First-principles data

orthorhombic CrNdS₃ in Pnma, #62; r2SCAN meta-GGA; electron effective mass me* along the b direction 0.36 m0; electron effective mass along [100] 0.56 m0; me* along c 0.82 m0
Cs8Sb2Se in Immm; r²SCAN+rVV10; me* along c 0.27 m0; electron effective mass along [100] 0.32 m0; electron effective mass me* along the b direction 0.37 m0
Ca12Co7FeO24 in P2; r²SCAN+U; electron effective mass along [100] 15 m0
K4Nb8SiO18(PO4)4 in P-4m2; r2SCAN meta-GGA; in-plane electron effective mass m*ab 5.4 m0; me* along c 22 m0
hexagonal GdO₇Rb₃Si₂ in P6₃/mmc, #194; r2SCAN meta-GGA; in-plane electron effective mass m*ab 0.60 m0; me* along c 0.50 m0
monoclinic Cu₃(PO₄)₂·H₂O in C2/c, #15; r2SCAN meta-GGA; effective mass mn* for electrons 2° away from the c axis 13 m0; electron effective mass me* along the b direction 16 m0
AgTe2F11 in Ima2; r2SCAN meta-GGA; me* along c 2.7 m0; electron effective mass me* along the b direction 8.6 m0; electron effective mass along [100] 43 m0
tetragonal Cl₄Rb₂V in I4/mmm, #139; r²SCAN+U+rVV10; in-plane electron effective mass m*ab 0.95 m0
PrTa3O9 in P21/m; r2SCAN meta-GGA; electron effective mass me* along the b direction 0.58 m0; electron effective mass along a direction 11° from [101̄] 0.96 m0; CB effective mass me* at 22° from the a* direction 2.3 m0
monoclinic BCs₂GaSe₄ in C2, #5; r²SCAN+rVV10; electron effective mass in a direction tilted 12 degrees from the perpendicular to the ab plane 0.48 m0; electron effective mass at 12° from the a axis 0.74 m0; electron effective mass me* along the b direction 4.4 m0
monoclinic C₈H₂₀ClLiO₈ in C2/c, #15; r²SCAN+rVV10; electron effective mass along a direction 10° from [101̄] 0.93 m0; electron effective mass along a direction 13° from [101] 2.0 m0; electron effective mass me* along the b direction 6.5 m0
tetragonal BiBr₆Cs₂Ga in I4/m, #87; r²SCAN+rVV10; in-plane electron effective mass m*ab 0.84 m0; me* along c 0.089 m0